When Pd5SiBi (space group P4/mmm, #123) is calculated with DFT-r2SCAN, the magnetic moment is 0.00 μB per formula unit.
We ran DFT-r2SCAN on Li2OsSi3 (space group P63/mmc) and found that its total spin moment per formula unit is 0.00 μB.